compound  space group  theory  result
Zr<sub>6</sub>PdBi<sub>2</sub>  P-62m  DFT-r2SCAN  imaginary part of the interband dielectric function at 0.5 eV 40; imaginary part of the interband dielectric function at 0.75 eV 32; imaginary part of the interband dielectric function at 1 eV 33; imaginary part of the interband dielectric function at 1.25 eV 36; imaginary part of the interband dielectric function at 1.5 eV 32; imaginary part of the interband dielectric function at 2 eV 22
Zr<sub>10</sub>Sn<sub>7</sub>  P-31m  DFT-r2SCAN  imaginary part of the interband dielectric function at 0.5 eV 58; imaginary part of the interband dielectric function at 0.75 eV 27; imaginary part of the interband dielectric function at 1 eV 25; imaginary part of the interband dielectric function at 1.25 eV 23; imaginary part of the interband dielectric function at 1.5 eV 22; imaginary part of the interband dielectric function at 2 eV 16
Mg<sub>2</sub>Pd<sub>3</sub>Sn<sub>2</sub>  R3m  DFT-r2SCAN  imaginary part of the interband dielectric function at 3 eV 6.8; imaginary part of the interband dielectric function at 5 eV 5.6
PtAg  P-6m2  DFT-r2SCAN  imaginary part of the interband dielectric function at 0.5 eV 22; imaginary part of the interband dielectric function at 0.75 eV 21; imaginary part of the interband dielectric function at 1 eV 18; imaginary part of the interband dielectric function at 1.25 eV 19; imaginary part of the interband dielectric function at 1.5 eV 18; imaginary part of the interband dielectric function at 2 eV 13
Ni<sub>4</sub>Rh<sub>5</sub>  I4/mmm  DFT-r2SCAN  imaginary part of the interband dielectric function at 3 eV 14; imaginary part of the interband dielectric function at 5 eV 5.1
SrCuAuP  P4/nmm  DFT-r2SCAN  imaginary part of the interband dielectric function at 3 eV 5.6; imaginary part of the interband dielectric function at 5 eV 6.5
TiRhZn<sub>2</sub>  F-43m  DFT-r2SCAN  imaginary part of the interband dielectric function at 0.5 eV 16; imaginary part of the interband dielectric function at 0.75 eV 3.6; imaginary part of the interband dielectric function at 1 eV 16; imaginary part of the interband dielectric function at 1.25 eV 34; imaginary part of the interband dielectric function at 1.5 eV 28; imaginary part of the interband dielectric function at 2 eV 25
AgIn<sub>2</sub>GaSn  P4/nmm  DFT-r2SCAN  imaginary part of the interband dielectric function at 0.5 eV 179; imaginary part of the interband dielectric function at 0.75 eV 99; imaginary part of the interband dielectric function at 1 eV 63; imaginary part of the interband dielectric function at 1.25 eV 64; imaginary part of the interband dielectric function at 1.5 eV 47; imaginary part of the interband dielectric function at 2 eV 19